{"formula": "melt-quenched amorphous Se-As-Ge (42 at.% As and 13 at.% Ge, balance Se)", "xc": "r²SCAN+rVV10", "remark": "a learned potential made the glass", "mass per unit volume [g cm⁻³]": 4.45}
{"formula": "Zr2Si", "sg": "I4/mcm", "expt.": "density 5.99 g/cm³ (tetragonal, theoretical density)", "xc": "r2SCAN", "theoretical density [g cm⁻³]": 6.01, "E_compound − E_competing phases [meV/atom]": -46, "E_coh per atom [eV atom⁻¹]": 6.17, "DOS at the Fermi level [per eV per atom]": 0.44}